Computed values

Q: What does r²SCAN give for Ga2MoTa2 [#127]?
A: The unit cell volume is 159.8 Å³ and the number of formula units Z is 2.

Task: estimate the HSEsol result for chalcopyrite CdSiAs2.
Answer: unit cell volume (16 atoms) 373.3 Å³

Q: What does r²SCAN give for CoBaO3 [#63]?
A: The unit cell volume (Z = 4) is 301.2 Å³.

Task: estimate the r²SCAN result for Pb3Gd [#221].
Answer: unit cell volume 115.2 Å³ and number of atoms in the cell 4

Task: estimate the r²SCAN result for Li4Ga3H12(BH4) [Pmm2].
Answer: unit cell volume 253.7 Å³ and number of formula units Z 1

Q: What does GGA-PBEsol give for Ti2FeS2Se2 [#12]?
A: The unit cell volume is 218.2 Å³ and the number of formula units Z is 2.

Task: estimate the r²SCAN result for Ga2Mn5Si [#12].
Answer: unit cell volume (Z = 2) 206.2 Å³

Task: estimate the r2SCAN+D4 result for P2H6SSe [#160].
Answer: unit cell volume (hexagonal axes, 30 atoms) 413.7 Å³

Q: What does r²SCAN give for TiHfSi2O8 [#119]?
A: The unit cell volume is 246.2 Å³, the number of atoms in the cell is 24 and the volume per atom is 10.26 Å³.

Task: estimate the vdW-DF-cx result for CaSiF6 [Fm-3m].
Answer: unit cell volume (Z = 4) 499.2 Å³

Task: estimate the SevenNet-l3i5 (machine-learned potential) result for HfNbCN [C2].
Answer: unit cell volume (Z = 8) 374.5 Å³

Task: estimate the r²SCAN result for alpha-V2O5 [#59].
Answer: unit cell volume 175.7 Å³ and number of atoms in the cell 14